| Compound | Space group | Theory | Remark | Result |
|---|---|---|---|---|
| trigonal Ba6NiCu | P-31c | PBEsol | without LO-TO splitting | highest optical phonon frequency at Γ 111 cm^-1 |
| monoclinic CsRb2KV2O7 | C2/m | r2SCAN | - | magnitude of the Rb quadrupole coupling constant 9.09 MHz; highest zero-field quadrupole resonance frequency of the Rb nuclei 4.68 MHz; electric field gradient V_zz at K -3.32 ×10²¹ V/m²; EFG asymmetry (K) 0.25; magnitude of the K quadrupole coupling constant 4.84 MHz; highest zero-field quadrupole resonance frequency of the K nuclei 2.45 MHz |
| tetragonal SrSc2Ni3 | P4/mmm | r2SCAN | - | reflectivity at 450 nm 40 %; reflectivity at 550 nm 47 %; reflectivity at 633 nm 49 %; reflectivity at 650 nm 51 % |
| orthorhombic HfTiZn3 | Cmcm | r2SCAN | - | size of the spin moment per titanium atom with spin-orbit interaction included 0.46 μ_B; total spin magnetization with SOC 0.68 μB per formula unit |